Within DFT (r2SCAN), Ta2Ru6C (Fm-3m) is found to have a CIELAB lightness L* of 80, an a* value of -3, a CIE b* of -8 and a C* of 9. A Mg–Mg defect pair (Mg_Zr–Mg_Zr) in monoclinic zirconium dioxide was studied in DFT (r2SCAN), where its E_rel (lowest found at r = 4.56 Å, q = -4, zero at the nearest pair) equals -0.14 eV. Si0.42Al0.38Y0.2Ox glass was studied in a learned potential, where its mass per unit volume equals 3.074 g/cm³, its atom density equals 74.660 atoms/nm³ and its mean cation co-ordination number equals 4.605. Within r2SCAN+rVV10, Cs2PtBrCl5 (I4mm) is found to have a bulk modulus K of 16 GPa. Rb4K2BiAs (P-6m2) was studied in r2SCAN+rVV10, where its effective mass of electrons equals 0.14 mₑ. trigonal MgAl2C2(0001) covered by cubic zinc aluminate (111) was studied in r2SCAN+rVV10, where its minimum atom–atom distance between film and substrate equals 1.90 Å. Within r2SCAN+rVV10, Zn(IO3)2·2H2O (P-1) is found to have an E_hull of 0.0 meV/atom, a crystal binding energy relative to isolated atoms of 3.29 eV per atom, a theoretical density of 4.45 g/cm³ and a formation enthalpy with spin-orbit coupling of -0.836 eV per atom. As measured, Zn(IO3)2(H2O)2 (phase not stated) has a density of 4.223 g/cm³ (298 K). Within hybrid DFT (HSE06), Cu vacancy in Cu2CdSnSe2S2 (C2) is found to have an ε(0/−1) − Ev of 0.04 eV and an Ec − ε(0/−1) of 0.81 eV. V3W3Cr (P-1) was studied in DFT (r2SCAN), where its vanadium 3d density of states at the Fermi energy per eV per vanadium atom equals 0.84, its tungsten 5d density of states at the Fermi energy per eV per tungsten atom equals 0.34 and its chromium 3d density of states at the Fermi energy per eV per chromium atom equals 0.57. ScCo8 (I4/mmm) was studied in DFT (r2SCAN), where its calculated Eg equals 0.00 eV. Within DFT (r2SCAN), MgPdF6 (R-3) (T = 300 K) is found to have a third-order force as a percentage of the second-order force for classical thermal displacements of 16, a four-phonon scattering as a percentage of all scattering of heat-carrying phonons of 9 and a percentage of lattice thermal conductivity from wave-like tunnelling of 3. Within r2SCAN+rVV10, tetragonal barium titanate (100) covered by cubic copper niobium selenide (100) is found to have a minimum atom–atom distance between film and substrate of 1.82 Å and a dipole-induced potential shift at the interface of 1.19 eV. HfRhPtIn (I-4m2) was studied in PET-OMat-S (machine-learned potential), where its bulk modulus K equals 170 GPa. Within DFT (r2SCAN), NaCuIn2Te4 (I-4) is found to have a shear modulus of 11 GPa and an E-modulus of 30 GPa. Within EAM (force field), Ni3Pt (I4/mmm) is found to have a volume per atom of 11.5 Å³ per atom. Within DFT (r2SCAN), Ba3InZr2O9 (P-3m1) is found to have a shear modulus of 75.6 GPa, an E-modulus of 192 GPa, a Poisson's ratio of 0.27, a theoretical density of 6.27 g/cm³, a bulk modulus of 140 GPa and a universal elastic anisotropy index of 0.09. Within DFT (r2SCAN), AgCuPS4 (I-4) is found to have a volume per atom of 21.6 Å³ per atom. Within DFT (r2SCAN), barium aluminum niobate (Fm-3m) is found to have an optical dielectric constant of 4.53, an ionic dielectric constant ε_ion of 23.5, a refraction index of 2.13, a linear birefringence of 0.000, an optical reflectivity at photon energies below Eg of 0.130 and an optical polarizability of 16.4 Å³ per formula unit. Within r2SCAN+rVV10, C6H13InO3 (P1) is found to have a ΔE(VB1–VB2) of 0.35 eV. Within r2SCAN+rVV10 shifted to the HSE06 gap, C26H8F2N4S4 (P-1) is found to have a η_max of an ideal 0.5 μm thick solar cell (direct transitions only) of 21.7 %. The (111) surface of Ba2RuO2Se2 (C2/m) (ending in O over Se) was studied in DFT (r2SCAN), where its calculated E_gap at the surface equals 0.94 eV. Within hybrid DFT (HSE06), a substitutional Na impurity at the Ca site in fluorite calcium fluoride is found to have a total magnetic moment in charge state +1 of 2 μB, a total magnetic moment in charge state 0 of 1 μB and a total magnetic moment in charge state -1 of 0 μB. Ba2CaGa2P4 (C2/m) was studied in HSE06 + SOC, where its intrinsic carrier density at 600 K equals 2.5e+16 cm⁻³ and its intrinsic carrier density at 900 K equals 7.8e+17 cm⁻³. Within r2SCAN+U, Rb3VF6 (C2/m) is found to have a 46 component of the elastic stiffness tensor in Voigt notation of -0.1 GPa.